rhombohedral ordered Rb₀.₅Cs₀.₅Br [R3̄m]
functional: evGW0@r2SCAN
calculated minimum direct band gap: 7.384 eV